Measured properties

Q: What volume of the conventional unit cell has been measured for CuS (covellite, P63/mmc, Z = 6)?
A: 205 Å³.